First-principles data

Formula & Space group & Functional & Remark & Result \\
\hline
TiSnSi$_{2}$O$_{7}$ & C2 & MS-PBEl & - & cell volume V (22 atoms) 266.1 Å³ \\
Ti5Te8 & C2/m & MACE-MPA-0 (machine-learned potential) & - & unit-cell volume 681.8 Å³; number of formula units Z 2; volume per atom 26.22 Å³ \\
Ta$_{2}$HfSiC$_{4}$ & P3m1 & r²SCAN & - & volume of the unit cell (Z = 1) 108.1 Å³ \\
W$_{2}$NbSi$_{6}$ & C222 & r²SCAN & - & unit cell volume 246.5 Å³; number of atoms in the cell 18 \\
Al$_{6}$AsP$_{3}$Sb$_{2}$ & C2 & PET-OMat-S (machine-learned potential) & - & unit cell volume (24 atoms) 579.4 Å³ \\
Ir$_{8}$Ni$_{7}$MgLa$_{16}$O$_{48}$ & P$\bar{1}$ & r²SCAN+U & - & unit cell volume (Z = 1) 995.2 Å³ \\
Ni$_{2}$PtFe & P2/m & GGA-PBE & - & volume of the unit cell 50.28 Å³; number of atoms in the cell 4 \\
intermetallic YMnRh$_2$ & P4/mmm & PET-OMat-S (machine-learned potential) & - & unit-cell volume 68.14 Å³; number of formula units Z 1 \\
AlCu$_{5}$Co & I4mm & EAM (force field) & - & cell volume V 174.3 Å³; number of atoms in the cell 14 \\
GeSiO$_{4}$ & C2/m & r²SCAN & - & unit-cell volume 226.2 Å³; number of formula units Z 4; volume per atom 9.425 Å³ \\
CdNbI$_{4}$ & C2/m & r²SCAN+D3(BJ) & - & cell volume 405.3 Å³; number of formula units Z 2 \\
FeSr$_{2}$N$_{2}$ & C2/m & r²SCAN & - & volume of the unit cell (20 atoms) 366.2 Å³; volume per atom 18.31 Å³ \\
Sn$_{4}$Zn$_{3}$MgAs$_{8}$ & P1 & GGA-PBEsol & - & unit cell volume 409.8 Å³; number of atoms in the cell 16; volume per atom 25.61 Å³ \\
ZnCd$_{2}$S$_{2}$Se & Imm2 & Stillinger-Weber (force field) & - & unit cell volume 289.4 Å³; number of atoms in the cell 12 \\
TaNbO5 & P2/m & GGA-PBEsol & - & conventional cell volume 171.4 Å³; number of formula units Z 2 \\
Al$_{8}$In$_{8}$PdCu$_{16}$S$_{31}$ & P1 & r²SCANh & - & cell volume 1261 Å³; number of atoms in the cell 64 \\
2H-GaSb & - & CHGNet 0.3.0 (machine-learned potential) & - & volume of the unit cell (Z = 2) 119.2 Å³ \\
Ca$_{2}$K$_{3}$F$_{7}$ & I4/mmm & GGA-PBEsol & - & volume of the unit cell 427.4 Å³; number of atoms in the cell 24 \\
VTiCN & P2/m & HSE & - & cell volume V 72.28 Å³; number of atoms in the cell 8; volume per atom 9.035 Å³ \\
Sr2YCrO5 & P-421m & r²SCAN+U & - & volume of the unit cell (Z = 4) 499.3 Å³ \\
Cr3ZnN & Pm-3m & GGA-PBE & doubtful: a missing or small moment may come from starting with too little spin, or none & cell volume (Z = 1) 55.44 Å³; volume per atom 11.09 Å³ \\
InScPBr & P4mm & rev-vdW-DF2 & - & unit cell volume (4 atoms) 110.8 Å³ \\
Ru$_{3}$NbTa & Cmcm & HSE & - & unit cell volume 309.3 Å³; number of formula units Z 4 \\
Sn$_{2}$AgPtSm & P4/nmm & r²SCAN & - & unit cell volume (Z = 2) 227.0 Å³ \\
BaSrCu2Ge2 & P-3m1 & r²SCAN & - & unit cell volume 147.7 Å³; number of formula units Z 1 \\
Ga$_{5}$NiLu & P4/mmm & r²SCAN & - & cell volume V 116.0 Å³; number of atoms in the cell 7; volume per atom 16.57 Å³ \\
OsSbSe & P21/c & r²SCAN+rVV10 & - & unit cell volume (Z = 4) 242.6 Å³ \\
CaNi2As2 & I4/mmm & GGA-PBEsol & - & cell volume V 159.9 Å³; number of atoms in the cell 10 \\
Al$_{6}$Co$_{2}$Pt & P4/mmm & SevenNet-l3i5 (machine-learned potential) & - & unit cell volume 141.6 Å³; number of formula units Z 1 \\
PbLi$_{3}$ & Fm$\bar{3}$m & r²SCAN & - & volume of the conventional unit cell 296.2 Å³; number of formula units Z 4 \\
TaLaO$_{2}$S$_{2}$ & R$\bar{3}$m & SevenNet-l3i5 (machine-learned potential) & - & unit cell volume (hexagonal axes) 322.1 Å³; number of formula units Z 3; volume per atom 17.89 Å³ \\
IrCoBi$_{2}$Se$_{2}$ & P2$_{1}$ & r²SCAN+rVV10 & - & unit cell volume 240.4 Å³; number of formula units Z 2; volume per atom 20.03 Å³ \\